Calculated properties

formula; space group; theory; result
HfCe2O6; Immm; DFT (PBEsol); "unit cell volume (Z = 2) 220.1 Å³; volume per atom 12.23 Å³"
Al5W2Ta; P4/mmm; r2SCAN meta-GGA; "volume of the unit cell 123.5 Å³; number of atoms in the cell 8; volume per atom 15.44 Å³"
GaPd2LaMg; I-4m2; TM; conventional cell volume (10 atoms) 201.1 Å³
Mg2Zn2S3Se; P3m1; AM05+U; "volume of the unit cell 171.3 Å³; number of atoms in the cell 8"
ZnNi2Pd; P4/mmm; BLYP; "volume of the unit cell (4 atoms) 53.93 Å³; volume per atom 13.48 Å³"
BaCaAu2Zn2; P-3m1; DFT-LDA; "volume of the conventional unit cell 136.8 Å³; number of formula units Z 1"
V5Ga; Cmmm; r²SCAN+rVV10; "conventional cell volume 159.5 Å³; number of formula units Z 2; volume per atom 13.29 Å³"
Li2CdGeS3Se; Cm; r2SCAN meta-GGA; "volume of the unit cell 351.1 Å³; number of formula units Z 2; volume per atom 21.94 Å³"
L11 CoPt; -; DFT (PBE); volume of the conventional unit cell (hexagonal axes, 6 atoms) 81.63 Å³
SnCs2BrClI4; I4mm; PET-OMat-S+D3(BJ) (machine-learned potential); "cell volume (Z = 2) 740.8 Å³; volume per atom 41.16 Å³"
ZnSiN2; P3m1; r²SCAN+D3(BJ); "cell volume 41.32 Å³; number of formula units Z 1; volume per atom 10.33 Å³"
Ga3ScO6; R3; DFT (PBEsol); conventional cell volume (hexagonal axes, 30 atoms) 305.2 Å³
PdNiTc8; Amm2; r2SCAN meta-GGA; cell volume (20 atoms) 277.2 Å³
AgCd2AlTe4; Pm; r2SCAN meta-GGA; "cell volume 264.5 Å³; number of formula units Z 1; volume per atom 33.06 Å³"
CaLa3Sb4; Pm-3m; r²SCAN+rVV10; unit cell volume (Z = 1) 274.5 Å³
PbSnIn2Ag8Sb4; Cmmm; HSEsol; "volume of the unit cell 721.6 Å³; number of formula units Z 2"
Ga3PAsSb; P3m1; r²SCAN+rVV10; cell volume (Z = 1) 141.7 Å³
Ir2CoRuSi8; P4mm; DFT (PBEsol); conventional cell volume (Z = 1) 173.2 Å³
Cd4Br5Cl3; Pm; r²SCAN+D4; "unit cell volume (12 atoms) 334.1 Å³; volume per atom 27.84 Å³"
face-centered cubic Ir; -; DFT (PBEsol); unit cell volume (4 atoms) 56.33 Å³
chalcopyrite GaCuSe2; -; PET-OMat-S (machine-learned potential); cell volume (Z = 4) 361.9 Å³
GaSc2YO; P4/mmm; r2SCAN meta-GGA; "unit cell volume 89.10 Å³; number of formula units Z 1; volume per atom 17.82 Å³"
Al2Hg3Br8; P-1; r²SCAN+D4; "volume of the unit cell (Z = 1) 442.6 Å³; volume per atom 34.05 Å³"
Al3Au2Ti3; Pmmm; r2SCAN meta-GGA; "volume of the conventional unit cell 128.5 Å³; number of formula units Z 1"